{"formula": "PbSrHf2O6", "sg": "P4/mmm", "xc": "PBEsol", "cell volume V (10 atoms) [Å³]": 139.8}
{"formula": "ZrFeNi4", "sg": "F-43m", "xc": "PET-OMat-S (machine-learned potential)", "cell volume V (Z = 4) [Å³]": 305.9}
{"formula": "ZnSnPBi", "sg": "Cc", "xc": "r2SCAN", "cell volume V (16 atoms) [Å³]": 445.0}
{"formula": "Sc23MoSe24S24", "sg": "P1", "xc": "HSEsol", "cell volume V (Z = 1) [Å³]": 1452, "volume per atom [Å³]": 20.16}
{"formula": "Sc2HfIr2", "sg": "P-3m1", "xc": "BLYP", "cell volume V [Å³]": 102.8, "number of atoms in the cell": 5}
{"formula": "InGaAl3Sb5", "sg": "R3m", "xc": "PET-MAD-S 1.6 (machine-learned potential)", "cell volume V (hexagonal axes) [Å³]": 913.9, "number of formula units Z": 3, "volume per atom [Å³]": 30.46}
{"formula": "orthorhombic GdTiO3", "xc": "r²SCAN+U", "cell volume V (20 atoms) [Å³]": 237.2, "volume per atom [Å³]": 11.86}
{"formula": "NbTeSe", "sg": "P3m1", "xc": "r²SCAN+D4", "cell volume V [Å³]": 74.37, "number of formula units Z": 1, "volume per atom [Å³]": 24.79}